DFT results

Compound	Space group	Theory	Result
In$_3$BNP$_3$	Cm	MACE-MPA-0 (machine-learned potential)	unit cell volume 323.6 Å³; number of atoms in the cell 16; volume per atom 20.23 Å³
Hg$_3$ZnTe$_4$	Amm2	N12	unit cell volume (16 atoms) 536.0 Å³